| compound | space group | functional | result |
|---|---|---|---|
| brezinaite (Cr3S4) | - | r²SCAN | unit cell volume 234.9 Å³; number of atoms in the cell 14; volume per atom 16.78 Å³ |
| ScCoRu2C | P4/mmm, #123 | r²SCAN | conventional cell volume 63.15 Å³; number of formula units Z 1 |
| Ti3Zn2O | P4132, #213 | r²SCAN | volume of the conventional unit cell (Z = 4) 315.6 Å³ |
| Ba2SnTiO6 | Amm2, #38 | GGA-PBEsol | unit-cell volume (20 atoms) 269.5 Å³ |